Computed values

LiB(OH)4 (space group Pbca) by r²SCAN + spin-orbit coupling → valence spin splitting 0.00 meV, valence spin splitting coefficient α 0.00 eV Å, conduction spin splitting 0.00 meV, conduction spin splitting coefficient α 0.00 eV Å
CsCl-type CsI by HSE → TO phonon at Γ 48.2 cm⁻¹ [lab value: zone-centre TO phonon = 63.7 cm⁻¹ (CsCl structure, 298 K, inelastic neutron scattering)]
(001) AgYBaSe3 surface (space group No. 63), terminated by a half-occupied layer of BaAgSe over Se, from the bulk band edges by HSE → surface ionization energy 4.9 eV
ordered GaSb0.5P0.5 (space group No. 122) by r²SCAN+rVV10 → bulk modulus 71 GPa